Computed values

* Hf₆CoBi₂ (No. 189): r2SCAN imaginary part of the interband dielectric function at 0.5 eV 37, imaginary part of the interband dielectric function at 0.75 eV 31, imaginary part of the interband dielectric function at 1 eV 26, imaginary part of the interband dielectric function at 1.25 eV 28, imaginary part of the interband dielectric function at 1.5 eV 27, imaginary part of the interband dielectric function at 2 eV 19
* TaNb₂Rh (No. 40): r2SCAN imaginary part of the interband dielectric function at 3 eV 20, imaginary part of the interband dielectric function at 5 eV 12
* NbPd₉Sn₂ (No. 123): r2SCAN imaginary part of the interband dielectric function at 0.5 eV 43, imaginary part of the interband dielectric function at 0.75 eV 50, imaginary part of the interband dielectric function at 1 eV 42, imaginary part of the interband dielectric function at 1.25 eV 49, imaginary part of the interband dielectric function at 1.5 eV 51, imaginary part of the interband dielectric function at 2 eV 35
* Lu₆MoSb₂ (No. 189): r2SCAN+rVV10 imaginary part of the interband dielectric function at 3 eV 10, imaginary part of the interband dielectric function at 5 eV 9.0
* DyNi₄As₂ (No. 136): r2SCAN imaginary part of the interband dielectric function at 0.5 eV 95, imaginary part of the interband dielectric function at 0.75 eV 55, imaginary part of the interband dielectric function at 1 eV 27, imaginary part of the interband dielectric function at 1.25 eV 24, imaginary part of the interband dielectric function at 1.5 eV 19, imaginary part of the interband dielectric function at 2 eV 14
* Nb₂Pd₉Zn (No. 123): r2SCAN imaginary part of the interband dielectric function at 3 eV 26, imaginary part of the interband dielectric function at 5 eV 6.8
* PdAu8Al6 (R-3): r2SCAN imaginary part of the interband dielectric function at 0.5 eV 80, imaginary part of the interband dielectric function at 0.75 eV 61, imaginary part of the interband dielectric function at 1 eV 47, imaginary part of the interband dielectric function at 1.25 eV 37, imaginary part of the interband dielectric function at 1.5 eV 31, imaginary part of the interband dielectric function at 2 eV 26
* Sc3Ni2Ir (P4/mmm): r2SCAN imaginary part of the interband dielectric function at 0.5 eV 37, imaginary part of the interband dielectric function at 0.75 eV 44, imaginary part of the interband dielectric function at 1 eV 31, imaginary part of the interband dielectric function at 1.25 eV 19, imaginary part of the interband dielectric function at 1.5 eV 13, imaginary part of the interband dielectric function at 2 eV 8.1
* Ni₅CuSb₂ (No. 139): r2SCAN imaginary part of the interband dielectric function at 0.5 eV 38, imaginary part of the interband dielectric function at 0.75 eV 30, imaginary part of the interband dielectric function at 1 eV 29, imaginary part of the interband dielectric function at 1.25 eV 38, imaginary part of the interband dielectric function at 1.5 eV 29, imaginary part of the interband dielectric function at 2 eV 15
* La4Bi3N2 (C2/m): r2SCAN+rVV10 imaginary part of the interband dielectric function at 3 eV 9.6, imaginary part of the interband dielectric function at 5 eV 8.8
* NbVNiIr (No. 47): r2SCAN imaginary part of the interband dielectric function at 0.5 eV 92, imaginary part of the interband dielectric function at 0.75 eV 52, imaginary part of the interband dielectric function at 1 eV 42, imaginary part of the interband dielectric function at 1.25 eV 42, imaginary part of the interband dielectric function at 1.5 eV 37, imaginary part of the interband dielectric function at 2 eV 32
* Y₂Pt₂Ga₃ (No. 12): r2SCAN imaginary part of the interband dielectric function at 3 eV 9.6, imaginary part of the interband dielectric function at 5 eV 8.5
* BaMg2RuGa (P4/mmm): r2SCAN imaginary part of the interband dielectric function at 3 eV 9.9, imaginary part of the interband dielectric function at 5 eV 6.4
* CaMg₆Si₂ (No. 123): r2SCAN imaginary part of the interband dielectric function at 3 eV 9.7, imaginary part of the interband dielectric function at 5 eV 3.2
* Sr₂Mg₃Cd (No. 166): r2SCAN imaginary part of the interband dielectric function at 3 eV 5.4, imaginary part of the interband dielectric function at 5 eV 2.4
* Nb₂AuSn (No. 123): r2SCAN imaginary part of the interband dielectric function at 3 eV 15, imaginary part of the interband dielectric function at 5 eV 13
* Y₂Ni₂Sb (No. 127): r2SCAN imaginary part of the interband dielectric function at 3 eV 13, imaginary part of the interband dielectric function at 5 eV 7.5
* SrZnIn6 (P4/mmm): r2SCAN imaginary part of the interband dielectric function at 0.5 eV 71, imaginary part of the interband dielectric function at 0.75 eV 48, imaginary part of the interband dielectric function at 1 eV 40, imaginary part of the interband dielectric function at 1.25 eV 28, imaginary part of the interband dielectric function at 1.5 eV 29, imaginary part of the interband dielectric function at 2 eV 25
* Mg3NbPd4 (P4/mmm): r2SCAN imaginary part of the interband dielectric function at 0.5 eV 69, imaginary part of the interband dielectric function at 0.75 eV 60, imaginary part of the interband dielectric function at 1 eV 40, imaginary part of the interband dielectric function at 1.25 eV 31, imaginary part of the interband dielectric function at 1.5 eV 22, imaginary part of the interband dielectric function at 2 eV 15
* TiNbAl6 (P4/mmm): r2SCAN imaginary part of the interband dielectric function at 3 eV 21, imaginary part of the interband dielectric function at 5 eV 19
* CaHfIr₂Al (No. 119): r2SCAN imaginary part of the interband dielectric function at 3 eV 13, imaginary part of the interband dielectric function at 5 eV 7.9
* Pt₂RhSn (No. 123): r2SCAN imaginary part of the interband dielectric function at 0.5 eV 15, imaginary part of the interband dielectric function at 0.75 eV 22, imaginary part of the interband dielectric function at 1 eV 31, imaginary part of the interband dielectric function at 1.25 eV 37, imaginary part of the interband dielectric function at 1.5 eV 49, imaginary part of the interband dielectric function at 2 eV 36
* BaAgAu₂Zn (No. 119): r2SCAN imaginary part of the interband dielectric function at 0.5 eV 29, imaginary part of the interband dielectric function at 0.75 eV 28, imaginary part of the interband dielectric function at 1 eV 35, imaginary part of the interband dielectric function at 1.25 eV 33, imaginary part of the interband dielectric function at 1.5 eV 20, imaginary part of the interband dielectric function at 2 eV 12
* YPd₃Au₃ (No. 148): r2SCAN imaginary part of the interband dielectric function at 0.5 eV 108, imaginary part of the interband dielectric function at 0.75 eV 42, imaginary part of the interband dielectric function at 1 eV 27, imaginary part of the interband dielectric function at 1.25 eV 24, imaginary part of the interband dielectric function at 1.5 eV 24, imaginary part of the interband dielectric function at 2 eV 18